{"formula": "P-421c Pd4S(100) deposited on P63/mmc Pt2B(0001)", "xc": "r2SCAN+rVV10", "work of separation [J/m²]": 3.65, "shortest distance across [Å]": 2.73, "contact potential [eV]": -0.48}
{"formula": "disodium trititanate", "sg": "P21/m, No. 11", "xc": "DFT (r2SCAN)", "remark": "without LO-TO splitting", "highest zone-center phonon frequency [cm⁻¹]": 910}
{"formula": "PdIrB", "sg": "Fdd2, No. 43", "xc": "DFT (r2SCAN)", "superconducting gap [meV]": 0.024, "London penetration depth [nm]": 69, "coherence length [nm]": 2300, "Sommerfeld coefficient with phonon enhancement [mJ/(K² mol of formula units)]": 4.0, "states of both spins at Fermi level [per eV per atom]": 0.41, "plasma energy [eV]": 3.4}
{"formula": "cadmium(II) telluride", "xc": "hybrid DFT (HSE06)", "computed band gap [eV]": 1.57, "observed": "band gap = 1.44 eV (β, 300 K)"}